{"compound": "SrHf(PO4)2", "space_group": "C2/m", "method": "DFT (r2SCAN)", "E_above_hull [meV per atom]": 9, "cohesive energy of the solid [eV per atom]": 6.22, "density [g cm⁻³]": 4.55, "heat of formation with spin-orbit effects included [eV per atom]": -3.078}
{"compound": "YSH", "space_group": "#187", "method": "PET-OMat-S (machine-learned potential)", "mean atomic volume [Å3/atom]": 15.2}
{"compound": "BaZnSbF", "space_group": "#129", "method": "r2SCAN with spin–orbit coupling", "remark": "The undoped crystal's own electrons and holes change the coefficient by 10 μV/K or more up to 10²⁰ per cm³ at 300 K, up to 10²⁰ at 600 K and up to 10²¹ at 900 K, and the second set's often at heavier doping and lower temperature too. Those values, of which some even have their sign reversed, hang on the overlap, and on giving electrons and holes the same relaxation time. r2SCAN can close a real gap", "intrinsic S at 300 K [μV K⁻¹]": -7, "intrinsic S at 900 K [μV K⁻¹]": 4}
{"compound": "PdCr2O6", "space_group": "Pnnm", "method": "r2SCAN+U", "vibrational free energy at 50 K [meV per atom]": 78, "vibrational free energy at 100 K [meV per atom]": 78, "vibrational free energy at 200 K [meV per atom]": 72, "vibrational free energy at 298 K [meV per atom]": 61, "vibrational free energy at 600 K [meV per atom]": -7, "vibrational free energy at 1000 K [meV per atom]": -152}
{"compound": "MgSiAsP", "space_group": "#9", "system": "(010) facet, terminated by P over Si, from the bulk band edges", "method": "DFT (r2SCAN)", "VBM depth below vacuum [eV]": 5.50}
{"compound": "Mg3Hf3NiPd5", "space_group": "#35", "system": "at 16 GPa", "method": "hybrid DFT (HSE06)", "computed E_gap [eV]": 0.00}
{"compound": "2H-molybdenum disulfide", "space_group": "#194", "method": "r2SCAN+D4", "elastic shear modulus [GPa]": 38, "Young's modulus [GPa]": 92, "observed": "Young's modulus 330 GPa (suspended thin sheets, average)"}
{"compound": "Li2CuP4O12", "space_group": "P-1", "method": "r2SCAN+U", "Cu magnetic moment [μB]": 0.74}
{"compound": "CaMg5Pd2", "space_group": "#71", "method": "DFT (r2SCAN)", "mean Bader basin volume V_Bader of Ca [Å^3]": 16.5, "mean Bader basin volume V_Bader of Mg [Å^3]": 11.2, "mean Bader basin volume V_Bader of Pd [Å^3]": 51.4}
{"compound": "In0.125Ga0.875As/Al0.75Ga0.25As0.75Sb0.25 heterostructure, (001) orientation, at the in-plane lattice constant of GaAs", "method": "HSE06 with spin–orbit coupling", "CBM of Al0.75Ga0.25As0.75Sb0.25 relative to In0.125Ga0.875As [eV]": 0.327, "VBM of In0.125Ga0.875As relative to Al0.75Ga0.25As0.75Sb0.25 [eV]": 0.0186, "computed E_g(In0.125Ga0.875As) [eV]": 1.09, "computed E_g(Al0.75Ga0.25As0.75Sb0.25) [eV]": 1.44}
{"compound": "CaMg3SiN4", "space_group": "#88", "system": "vacant silicon site", "method": "hybrid DFT (HSE06)", "E(−3/−4) - E_VBM [eV]": 2.47, "E_CBM - E(−3/−4) [eV]": 1.23}
{"compound": "TlNbO4", "space_group": "P2/c", "method": "DFT (LDA)", "remark": "doubtful: it includes the strain energy of another functional's geometry", "E_f [eV per atom]": -2.21}